Calculated properties

Calculations on GaNbRh (P-6m2) with r2SCAN yield a reflectance (λ = 450 nm) of 59 %, a reflectance (λ = 550 nm) of 59 %, a reflectance (λ = 633 nm) of 60 % and a reflectance (λ = 650 nm) of 60 %.
Calculations on AlCr<sub>2</sub> (P-3m1) with r2SCAN (remark: metallic, and in good metals electrons carry most of the heat) yield a bulk-to-shear modulus ratio of 1.02, a longitudinal acoustic velocity of 6.82 km s⁻¹, a S-wave velocity V<sub>S</sub> of 4.45 km s⁻¹, a Debye sound velocity v<sub>D</sub> of 4.87 km s⁻¹, a Debye temperature θ<sub>D</sub> of 610 K and a κ<sub>L</sub>,min of 1.5 W/mK.
Calculations on Pd2CuAu (P4/mmm) with r2SCAN yield an imaginary part of the interband dielectric function at 0.5 eV of 45, an imaginary part of the interband dielectric function at 0.75 eV of 34, an imaginary part of the interband dielectric function at 1 eV of 28, an imaginary part of the interband dielectric function at 1.25 eV of 25, an imaginary part of the interband dielectric function at 1.5 eV of 21 and an imaginary part of the interband dielectric function at 2 eV of 16.
With r2SCAN, we obtain for Li<sub>2</sub>Rh<sub>2</sub>S<sub>6</sub>U (C2/m) a max. atomic-sphere spin moment m<sub>s</sub> of 1.71 μB.
In the lab, CsBr (Pm-3m) shows a = 4.287 Å (CsCl type, 288 K). With r2SCAN+D4, we obtain for CsCl-type cesium bromide an a of 4.303 Å.
Calculations on Co<sub>28</sub>In<sub>3</sub>La<sub>18</sub> (I4/mmm) with r2SCAN yield a C<sub>11</sub> of 102 GPa, a C<sub>12</sub> of 53.3 GPa, a C<sub>13</sub> of 50.8 GPa, a C<sub>33</sub> of 130 GPa, a C<sub>44</sub> of 16.8 GPa and a C<sub>66</sub> of 25.7 GPa.
With PBEsol, we obtain for Cu2HgSiSeS2Te (Cm) (-0.5% uniaxial strain along [100]) a softest optical mode frequency at q = 0 (negative if unstable) of 25.66 cm⁻¹.
With r2SCAN shifted to the HSE06 gap+SOC, we obtain for Pb<sub>2</sub>Fe(CN)<sub>6</sub> (lead hexacyanoferrate(II)) (P-3) a static refractive index n(0) of 2.02, an optical dielectric constant of 4.08, an index of refraction n for 589 nm light of 2.08, an optical anisotropy Δn in the long-wavelength limit of 0.095, an optical birefringence at 589 nm of 0.104 and a constringence of 23.
Calculations on LaCoSn2Bi (P4/mmm) with r2SCAN+rVV10 yield a reflectance (λ = 450 nm) of 58 %, a reflectance (λ = 550 nm) of 61 %, a reflectance (λ = 633 nm) of 59 % and a reflectance (λ = 650 nm) of 58 %.
Calculations on a vacant Ti site (Va<sub>Ti</sub>) in AsBiIr<sub>2</sub>Ti<sub>2</sub> (Pm) (site 1b at 0.61 0.5 0.88) with DD-RSH-CAM (remark: further charges may be stable) yield an ε(1+/0) − E<sub>v</sub> of 0.16 eV, a donor ionization energy (1+/0) of 0.86 eV, an acceptor ionization energy (0/1−) of 0.18 eV, an E<sub>c</sub> − ε(0/1−) of 0.84 eV, an ε(1−/2−) − E<sub>v</sub> of 0.24 eV and an E<sub>c</sub> − ε(1−/2−) of 0.78 eV.
Calculations on Ga<sub>2</sub>LaRu<sub>3</sub> (P6/mmm) with r2SCAN yield a m(La) of -0.11 μB and a m(Ru) of 0.86 μB.
With r2SCAN, we obtain for In<sub>2</sub>O<sub>6</sub>Ra<sub>3</sub> (I4/mmm) a mean atoms-in-molecules (AIM) charge on Ra of 1.58 e, a mean atoms-in-molecules (AIM) charge on In of 1.81 e and a mean atoms-in-molecules (AIM) charge on O of -1.39 e.
Calculations on a vacant O site (Va<sub>O</sub>) in non-crystalline O-Sc (40 at.% Sc, balance O) (mean over sites) with HSE06 (remark: this method missed its lab check; a learned potential made the glass) yield a vertical charge transition level above the VBM, charge +2 to +1 of 5.20 eV, a vertical transition level (+2 → +1), depth below the conduction band minimum of 0.31 eV, a vertical charge transition level above the VBM, charge +1 to +2 of 2.81 eV, a vertical transition level (+1 → +2), depth below the conduction band minimum of 2.68 eV, a vertical charge transition level above the VBM, charge +1 to 0 of 5.20 eV and a vertical transition level (+1 → 0), depth below the conduction band minimum of 0.29 eV.
With r2SCAN, we obtain for Ca<sub>3</sub>N<sub>2</sub>Sn<sub>3</sub>Sr<sub>4</sub> (Cmmm) an unscreened Drude ħω_p of 1.55 eV, a smallest principal value of unscreened ħω_p of 0.58 eV, a lowest bulk plasmon energy of 7.34 eV, a solar absorptivity of the opaque material of 62 %, a luminous transmittance of a 10 nm thick film of 37 % and a hyperbolic window width of 0.00 eV.
Calculations on Ga<sub>5</sub>Hf (Cmmm) (on the lattice of HfAl5) with HSE06 yield a softest optical mode frequency at q = 0 (negative if unstable) of 49.70 cm⁻¹.
With r2SCAN+U+rVV10, we obtain for Tl2MoBr6 (I4/m) an electron effective mass for density of states calculations of 1.7 m_0, a conduction band effective density of states N<sub>c</sub> at 300 K of 5.3e+19 per cm³, an E(next same-spin CB) − E(lowest CB) of 1.48 eV, a hole mass of 1.6 m_0, a DOS effective mass m*<sub>DOS</sub> (holes) of 2.4 m_0 and an effective density of states for holes at T = 300 K of 9.6e+19 per cm³.
With AM05, we obtain for AlB2-type hafnium diboride (+1% uniaxial strain along [0001]) a softest optical mode frequency at q = 0 (negative if unstable) of 451.6 cm⁻¹.
Calculations on Y2CoZn (P4/mmm) with r2SCAN yield a net magnetization of 0.00 Bohr magnetons per atom.
With r2SCAN+rVV10, we obtain for a Pm-3m PdCu<sub>3</sub>(110)/Fm-3m PbSe(110) junction (remark: this method failed a lab check: work of separation) a separation work of 1.70 J/m^2.
With SevenNet-l3i5 (machine-learned potential), we obtain for MgCdO2 (C2/c) a V/N of 12.1 Å³/atom.
Calculations on a vacant Zn site (Va<sub>Zn</sub>) in Cd<sub>2</sub>MgTe<sub>4</sub>Zn (I-4) (in the growth that favours it most) with r2SCAN+rVV10 with HSE06 band edges (remark: further charges may be stable) yield a formation energy at the VBM for charge state +4 of 2.54 eV, a formation energy at the VBM for charge state +3 of 1.98 eV, a formation energy at the VBM for charge state +2 of 1.78 eV, a formation energy at the VBM for charge state 0 of 1.98 eV, a formation energy at the VBM for charge state -1 of 2.29 eV and a formation energy at the VBM for charge state -2 of 3.22 eV.
Calculations on C<sub>14</sub>H<sub>26</sub>MnO<sub>20</sub>S<sub>2</sub> (P-1) with r2SCAN+U+rVV10 yield a μ<sub>0M</sub> of 0.10 T.
With HSE06, we obtain for H<sub>3</sub>Li<sub>2</sub>N<sub>2</sub>Na (Pm) a calculated min. direct gap of 2.76 eV and a bandgap calculated with spin–orbit coupling (SOC) of 2.50 eV.
Calculations on the (11-1) surface of Cr(SO4)F (C2/c) (ending in O over S, O and 2 O) with r2SCAN+U yield an E<sub>surf</sub> of 0.68 J/m^2.
With r2SCAN, we obtain for hexagonal close-packed metallic lithium an imaginary part of the interband dielectric function at 3 eV of 0.26 and an imaginary part of the interband dielectric function at 5 eV of 0.60.
Calculations on BiMg<sub>6</sub>Pd<sub>5</sub> (Immm) with r2SCAN yield a real permittivity ε′ at 633 nm of -13 and an imaginary relative permittivity (2nk) at 633 nm of 15.
Calculations on F<sub>5</sub>MoNa<sub>2</sub> (C2/c) with r2SCAN+U yield a m(Mo) of 1.72 μB.
With r2SCAN, we obtain for MnIrPdAl (I-4m2) (remark: metallic, and in good metals electrons carry most of the heat) a bulk-to-shear modulus ratio of 2.41, a longitudinal acoustic velocity of 5.20 km s⁻¹, a S-wave velocity V<sub>S</sub> of 2.69 km s⁻¹, a Debye sound velocity v<sub>D</sub> of 3.01 km s⁻¹, a Debye temperature θ<sub>D</sub> of 371 K and a κ<sub>L</sub>,min of 1.0 W/mK.
Calculations on CuFSe (C2/m) with r2SCAN+D3(BJ) (remark: doubtful) yield a theoretical density of 5.508 g/cm^3, a unit cell dimension b of 5.053 Å, a cell length c of 7.370 Å and a ∠(a, c) of the conventional cell of 90.16 deg.
Calculations on Ca<sub>3</sub>Cu<sub>3</sub>Si (C2/m) with r2SCAN yield an unscreened Drude ħω_p of 3.27 eV, a smallest principal value of unscreened ħω_p of 2.09 eV, a lowest bulk plasmon energy of 11.77 eV, a plasmonic quality factor −ε<sub>1</sub>/ε<sub>2</sub> at 633 nm of 0.74, a solar absorptivity of the opaque material of 38 % and a luminous transmittance of a 10 nm thick film of 41 %.
With r2SCAN, we obtain for Y4SbPS2 (P2/m) a C<sub>46</sub> of 21.7 GPa.
With HSE06, we obtain for a neutral vacant Te site (Va<sub>Te</sub>) in Cr<sub>2</sub>Te<sub>4</sub>Zn (Fd-3m) (28-atom cell) an average DOS within approximately ±0.4 eV of the Fermi level of 0.129 states/eV per atom, a spin polarization near the Fermi level of 98.19 %, a net μ<sub>spin</sub> per cell of 26 μB and a largest on-site spin moment of 3.717 μB.